With DFT (PBEsol), we obtain for a (100) slab of MgZrSn (space group P4/nmm, #129) (10.2 Å film) a density of states within about 0.2 eV of the Fermi level of 0.742 states/eV per atom.
Calculations on Fr2NaInBr6 (space group Fm-3m) with r2SCAN+rVV10 yield an elastic constant (C11) of 42.0 GPa, an elastic constant (C12) of 11.3 GPa and an elastic constant (C44) of 10.8 GPa.
Calculations on In4Sb2S9 (space group P-3c1) with r2SCAN meta-GGA yield a nearest neighbours (In–S) of 2.58 Å and a nearest neighbours (Sb–S) of 2.69 Å.
Calculations on Cu2CoBr4 (space group I-42m, #121) with r2SCAN+U+rVV10 yield a bulk modulus of 29 GPa.
With HSE06 hybrid DFT, we obtain for Sc4SiGeO10 (space group I-4m2, #119) a calculated band gap of 4.59 eV.
With r2SCAN+rVV10, we obtain for Bi4Sb2S9 (space group C2/c) a bulk modulus of 25 GPa.
With PET-OMat-S (machine-learned potential), we obtain for NiCuPb2 (space group P-3m1, #164) (on the lattice of NiCuSb2) a lowest optical phonon at the zone centre (negative if imaginary) of 98.73 cm⁻¹.
With r2SCAN+rVV10 shifted to the HSE06 gap, we obtain for C16H14Cl2Cu2N2O2 (space group P2_1/c, #14) a refractive index at long wavelengths of 1.87, an electronic permittivity of 3.51, a refractive index at 589 nm of 1.97, a birefringence at long wavelengths of 0.194, a birefringence at 589 nm of 0.254 and a Abbe number of 8.2.